Calculated properties

We ran DFT (r2SCAN) on ZnRh2Sc3 in No. 123 and found that its E above hull is 5 meV per atom, its atomization energy per atom is 4.92 eV atom⁻¹, its N(EF) is 0.41 per eV per atom, its unenhanced Sommerfeld coefficient γ is 5.76 mJ/(mol K²) and its crystal density is 6.53 g/cm³.
We ran DFT (r2SCAN) on Pd5Ca2Sb2 in No. 123 and found that its E above hull is 98 meV per atom, its atomization energy per atom is 3.98 eV atom⁻¹, its N(EF) is 0.34 per eV per atom, its unenhanced Sommerfeld coefficient γ is 7.29 mJ/(mol K²), its crystal density is 7.70 g/cm³ and its SOC-corrected formation energy is -0.670 eV atom⁻¹.
When ZrHf6Sc2 in No. 12 is calculated with DFT (r2SCAN), the E above hull is 40 meV per atom, the atomization energy per atom is 5.74 eV atom⁻¹, the N(EF) is 0.82 per eV per atom, the unenhanced Sommerfeld coefficient γ is 17.46 mJ/(mol K²), the crystal density is 10.09 g/cm³ and the SOC-corrected formation energy is 0.027 eV atom⁻¹.
When NiFe6Ge in No. 12 is calculated with DFT (r2SCAN), the E above hull is 68 meV per atom, the atomization energy per atom is 4.58 eV atom⁻¹, the N(EF) is 0.74 per eV per atom, the unenhanced Sommerfeld coefficient γ is 13.84 mJ/(mol K²) and the crystal density is 8.14 g/cm³.